Computed values

Task: estimate the MACE-MPA-0 (machine-learned potential) result for HfNi3Zn4 (I4/mmm).
Answer: cell volume (16 atoms) 219.8 Å³

Task: estimate the DFT (r2SCAN) result for Sr2Ga3Al4Sn (P-4m2).
Answer: cell volume 225.0 Å³, number of formula units Z 1 and volume per atom 22.50 Å³

Q: What does PET-OMAD-S (machine-learned potential) give for ZrMo3C2N2 (Pmmm)?
A: The cell volume (Z = 1) is 83.85 Å³ and the volume per atom is 10.48 Å³.

Q: What does DFT (r2SCAN) give for CaGaSiH (P3m1)?
A: The cell volume is 68.21 Å³, the number of atoms in the cell is 4 and the volume per atom is 17.05 Å³.

Q: What does MACE-MPA-0 (machine-learned potential) give for SrPb4Se4S (Immm)?
A: The cell volume (Z = 2) is 597.3 Å³.

Q: What does DFT (PBEsol) give for Hf6NiGa2 (P-62m)?
A: The cell volume (Z = 1) is 169.2 Å³.

Q: What does DFT (PBEsol) give for HSe (P-1)?
A: The cell volume is 70.40 Å³ and the number of formula units Z is 2.

Task: estimate the PET-OMat-S (machine-learned potential) result for MnFeGaAs (P21).
Answer: cell volume 106.7 Å³ and number of atoms in the cell 8

Q: What does DFT (r2SCAN) give for Cu8Sn3 (C2/m)?
A: The cell volume is 317.0 Å³ and the number of atoms in the cell is 22.

Task: estimate the DFT (PBE) result for indium antimonide-I.
Answer: cell volume (Z = 4) 292.2 Å³

Task: estimate the DFT (r2SCAN) result for Y6GeTe3Se2 (C2/m).
Answer: cell volume 647.6 Å³ and number of formula units Z 2

Q: What does hybrid DFT (HSE06) give for Co2Sn3 (P-3m1)?
A: The cell volume is 85.89 Å³, the number of formula units Z is 1 and the volume per atom is 17.18 Å³.

Task: estimate the DFT (r2SCAN) result for Ce4Fe3B6 (R-3m).
Answer: cell volume (hexagonal axes, Z = 3) 538.2 Å³ and volume per atom 13.80 Å³

Task: estimate the DFT (r2SCAN) result for Co2NiGe3 (P4/mmm).
Answer: cell volume 73.83 Å³, number of formula units Z 1 and volume per atom 12.30 Å³

Task: estimate the PET-OMAD-S (machine-learned potential) result for Sr2AsH (P4/mmm).
Answer: cell volume 101.9 Å³ and number of formula units Z 1

Task: estimate the DFT (r2SCAN) result for RaSiO3 (P-1).
Answer: cell volume 519.0 Å³ and number of formula units Z 6

Q: What does MACE-MPA-0 (machine-learned potential) give for PrCuO2 (R-3m)?
A: The cell volume (hexagonal axes, 12 atoms) is 215.2 Å³.

Task: estimate the DFT (r2SCAN) result for YCo3Si (P4/nmm).
Answer: cell volume (10 atoms) 145.4 Å³

Task: estimate the MACE-MPA-0+D3(BJ) (machine-learned potential) result for Si3GeC2O4 (C2) (remark: doubtful: it relaxed to a cell whose proportions differ from the given one's by over 8%).
Answer: cell volume 243.8 Å³, number of formula units Z 2 and volume per atom 12.19 Å³

Q: What does DFT (r2SCAN) give for GaAl3As3Bi (Pmm2)?
A: The cell volume is 199.5 Å³, the number of atoms in the cell is 8 and the volume per atom is 24.94 Å³.

Task: estimate the DFT (r2SCAN) result for hexagonal zinc metatitanate.
Answer: cell volume (hexagonal axes) 309.0 Å³ and number of formula units Z 6

Q: What does rev-vdW-DF2 give for PbBeSSe (P-6m2)?
A: The cell volume (Z = 2) is 196.9 Å³.

Q: What does rVV10 give for 1T-Sc2CCl2?
A: The cell volume (Z = 1) is 91.43 Å³.

Q: What does r2SCAN+rVV10 give for YScTe2 (Imm2)?
A: The cell volume is 218.3 Å³ and the number of formula units Z is 2.